Simulation summary

When Sc4PtCu3 (R-3m) is calculated with r2SCAN meta-GGA, the theoretical Eg^SOC is 0.00 eV. We ran r2SCAN meta-GGA on Y6Ag5Au (Cmmm, orthorhombic) and found that its theoretical Eg^SOC is 0.00 eV. We ran r2SCAN meta-GGA on Ta3Mo13 (Amm2) and found that its theoretical Eg^SOC is 0.00 eV. We ran HSE06 hybrid DFT on a randomly substituted solid solution of LaxSc1−xVO4 (x = 0.375) (I41/amd, tetragonal) and found that its theoretical Eg^SOC is 4.25 eV and its theoretical bowing parameter b of the energy gap is 0.36 eV. When a random alloy of SnS1.744O0.256 (P-3m1) is calculated with HSE06 hybrid DFT, the theoretical Eg^SOC is 2.55 eV. When SrGaTeO5 (C2/c) is calculated with HSE06 hybrid DFT, the theoretical Eg^SOC is 0.00 eV. When Pt5Cu6Au (Cmmm, orthorhombic) is calculated with r2SCAN meta-GGA, the theoretical Eg^SOC is 0.00 eV. We ran r2SCAN meta-GGA on Th4Ge3N2 (C2/m, monoclinic) and found that its theoretical Eg^SOC is 0.00 eV. When YCu9Sn2 (P4/mbm, tetragonal) is calculated with r2SCAN meta-GGA, the theoretical Eg^SOC is 0.00 eV. We ran HSE06 hybrid DFT on La3Y2TaN6 (C2/m, monoclinic) and found that its theoretical Eg^SOC is 0.00 eV. We ran HSE06 hybrid DFT on K6Sn2SiS9 (Pnma, orthorhombic) and found that its theoretical Eg^SOC is 1.81 eV. We ran r2SCAN meta-GGA on 6H-perovskite Ba3SmIr2O9 (remark: 4f levels left out) and found that its theoretical Eg^SOC is 0.00 eV. When SrHfRh (P4/nmm, tetragonal) is calculated with r2SCAN meta-GGA, the theoretical Eg^SOC is 0.00 eV. We ran r2SCAN meta-GGA on Mg4Au2Zn (R-3m, rhombohedral) and found that its theoretical Eg^SOC is 0.00 eV. When BaHf4Te8 (R-3m, rhombohedral) is calculated with HSE06 hybrid DFT, the theoretical Eg^SOC is 0.00 eV. We ran HSE06 hybrid DFT on a randomly substituted solid solution of CdxMg1−xTe (x = 0.114) (F-43m, cubic) and found that its theoretical Eg^SOC is 2.81 eV and its theoretical bowing parameter b of the energy gap is 0.60 eV. We ran r2SCAN meta-GGA on Ta4FeRu3 (I4/mmm, tetragonal) and found that its theoretical Eg^SOC is 0.00 eV. When Ag2Au6Sn (C2/m) is calculated with r2SCAN meta-GGA, the theoretical Eg^SOC is 0.00 eV. When Ti4Ta2In3N3 (C2/c, monoclinic) is calculated with r2SCAN meta-GGA, the theoretical Eg^SOC is 0.00 eV.